Computed values

Compound  Space group  Method  Result
La4Pd5Pt2  P2/m, monoclinic  DFT-r2SCAN  DOS(E_F) (with SOC) 0.51 per eV per atom
Ta4Nb2Mo  P-1, triclinic  DFT-r2SCAN  DOS(E_F) (with SOC) 1.11 per eV per atom
Ca11ZnSb9  Iba2, orthorhombic  r2SCAN+rVV10  DOS(E_F) (with SOC) 0.21 per eV per atom
Ca2Ir2Sn3  C2/m, monoclinic  DFT-r2SCAN  DOS(E_F) (with SOC) 0.36 per eV per atom
Rb2RuOs3O12  R-3m  DFT-r2SCAN  DOS(E_F) (with SOC) 0.31 per eV per atom; cohesive energy with SOC 4.95 eV/atom
EuRhIr  Imma, orthorhombic  DFT-r2SCAN  DOS(E_F) (with SOC) 1.68 per eV per atom
Ta4Nb3Rh  P4/mmm  DFT-r2SCAN  DOS(E_F) (with SOC) 1.02 per eV per atom; cohesive energy with SOC 6.95 eV/atom
ScGeTe4  Cmc21, orthorhombic  r2SCAN+rVV10  DOS(E_F) (with SOC) 0.30 per eV per atom
TaPd4Cu  C2/m, monoclinic  DFT-r2SCAN  DOS(E_F) (with SOC) 0.42 per eV per atom
AgAu3Si  Amm2, orthorhombic  DFT-r2SCAN  DOS(E_F) (with SOC) 0.31 per eV per atom
HfZr2Mn8Al  P3m1, trigonal  DFT-r2SCAN  DOS(E_F) (with SOC) 0.65 per eV per atom; cohesive energy with SOC 4.04 eV/atom
ordered Ta0.75Nb0.25Mn  Pmmm, orthorhombic  DFT-r2SCAN  DOS(E_F) (with SOC) 0.23 per eV per atom; cohesive energy with SOC 5.33 eV/atom